DFT (r2SCAN) gives cubic Ba2O6ScTe (Fm-3m) a reflectivity at 450 nm of 14 %, a reflectivity at 550 nm of 11 %, a reflectivity at 633 nm of 9 % and a reflectivity at 650 nm of 9 %. DFT (r2SCAN) gives cubic Ba4F19Zn6 (I23) a reflectivity at 450 nm of 3 %, a reflectivity at 550 nm of 2 %, a reflectivity at 633 nm of 1 % and a reflectivity at 650 nm of 1 %. DFT (r2SCAN) gives C16 Zr2Ni (I4/mcm) a reflectivity at 450 nm of 52 %, a reflectivity at 550 nm of 62 %, a reflectivity at 633 nm of 65 % and a reflectivity at 650 nm of 66 %. DFT (r2SCAN) predicts that tetragonal Au3BeSr (P4/nmm) has a reflectivity at 450 nm of 60 %, a reflectivity at 550 nm of 64 %, a reflectivity at 633 nm of 64 % and a reflectivity at 650 nm of 65 %. DFT (r2SCAN) predicts that orthorhombic SnTa14W (Cmmm) has a reflectivity at 450 nm of 47 %, a reflectivity at 550 nm of 50 %, a reflectivity at 633 nm of 55 % and a reflectivity at 650 nm of 56 %. DFT (r2SCAN) predicts that tetragonal CGa2Ru2Sr (P4/mmm) has a reflectivity at 450 nm of 42 %, a reflectivity at 550 nm of 47 %, a reflectivity at 633 nm of 53 % and a reflectivity at 650 nm of 54 %. DFT (r2SCAN) gives Ta3Ru2Pt (Pmma) a reflectivity at 450 nm of 54 %, a reflectivity at 550 nm of 56 %, a reflectivity at 633 nm of 56 % and a reflectivity at 650 nm of 56 %. DFT (r2SCAN) predicts that NdPt3 (Pm-3m) has a reflectivity at 450 nm of 62 %, a reflectivity at 550 nm of 60 %, a reflectivity at 633 nm of 51 % and a reflectivity at 650 nm of 49 %. DFT (r2SCAN) predicts that monoclinic C4Ca3Rh (C2/m) has a reflectivity at 450 nm of 29 %, a reflectivity at 550 nm of 28 %, a reflectivity at 633 nm of 26 % and a reflectivity at 650 nm of 26 %. DFT (r2SCAN) predicts that PdPtZn6 (Fmmm) has a reflectivity at 450 nm of 61 %, a reflectivity at 550 nm of 71 %, a reflectivity at 633 nm of 75 % and a reflectivity at 650 nm of 76 %.